Calculated properties

When monoclinic TlPb2BrCl4 (space group C2/m) is calculated with r²SCAN+rVV10, the Br 4p PDOS per atom integrated over occupied states is 5.5, the centre of gravity of the occupied Br 4p states with respect to the top of the valence band is -1.11 eV, the Cl 3p PDOS per atom integrated over occupied states is 5.4 and the centre of gravity of the occupied Cl 3p states with respect to the top of the valence band is -2.13 eV. When orthorhombic Y2Au4Zn3 (space group Cmce) is calculated with r2SCAN, the Y 4d PDOS per atom integrated over occupied states is 2.3, the normalized first moment of the occupied Y 4d projected density of states about EF is -2.68 eV, the Au 5d PDOS per atom integrated over occupied states is 9.7, the normalized first moment of the occupied Au 5d projected density of states about EF is -5.05 eV, the Zn 3d PDOS per atom integrated over occupied states is 10 and the normalized first moment of the occupied Zn 3d projected density of states about EF is -7.59 eV.